Calculated properties

Compound & Symmetry & Functional & Result \\
\hline
rock-salt NbC & Fm-3m & PET-OMat-S (machine-learned potential) & conventional cell volume (Z = 4) 91.40 Å³ \\
Y2Ir6B & Fm-3m & vdW-DF2 & conventional cell volume (36 atoms) 608.5 Å³; volume per atom 16.90 Å³ \\
DyAgPb & P6$_{3}$mc & DFT-r2SCAN & conventional cell volume 147.5 Å³; number of formula units Z 2 \\
GaBr2I & P63/mmc & AM05 & conventional cell volume 339.6 Å³; number of atoms in the cell 8 \\
CuTlS$_{2}$ & P$\bar{4}$m2 & DFT-r2SCAN & conventional cell volume (4 atoms) 89.20 Å³ \\
TlFe$_{2}$Se$_{2}$ & C2/m & DFT-r2SCAN & conventional cell volume 429.6 Å³; number of atoms in the cell 20 \\
orthorhombic BaI$_{2}$ & Pnma & r²SCAN0 & conventional cell volume 515.2 Å³; number of atoms in the cell 12; volume per atom 42.93 Å³ \\
Al$_{3}$BP$_{4}$ & R3m & DFT-PBEsol & conventional cell volume (hexagonal axes) 437.7 Å³; number of formula units Z 3 \\
Ga4Bi3Sb & I-42m & r²SCAN+rVV10 & conventional cell volume 491.2 Å³; number of formula units Z 2; volume per atom 30.70 Å³ \\
CsInO$_{2}$ & I$\bar{4}$2d & DFT-HSE06 & conventional cell volume (16 atoms) 339.4 Å³ \\
LuAuSn & P6$_{3}$mc & PET-OMAD-S (machine-learned potential) & conventional cell volume (Z = 2) 132.6 Å³ \\
CsAu3S2 & P-3m1 & DFT-r2SCAN & conventional cell volume (Z = 1) 180.2 Å³; volume per atom 30.04 Å³ \\
ordered Mg$_{0.5}$Cd$_{2.5}$PCl$_{3}$ & P$\bar{3}$m1 & r²SCAN+rVV10 & conventional cell volume 348.3 Å³; number of atoms in the cell 14 \\
BaH2 & Fm-3m & DFT-r2SCAN & conventional cell volume 257.2 Å³; number of atoms in the cell 12 \\
NaSn$_{3}$ & Pm$\bar{3}$m & MACE-MPA-0 (machine-learned potential) & conventional cell volume (Z = 1) 106.3 Å³ \\
RuSi$_{2}$O$_{7}$ & I4/m & r²SCAN+rVV10 & conventional cell volume (40 atoms) 544.4 Å³ \\